Simulation summary

Crystal  Symmetry  Theory  Result
WNbSi₄C₆  P3m1, No. 156  DFT (PBEsol)  cell volume V (Z = 1) 136.1 Å³
BaMg₂P₂O₈  P3̄, No. 147  r2SCAN meta-GGA  cell volume V 199.2 Å³; number of atoms in the cell 13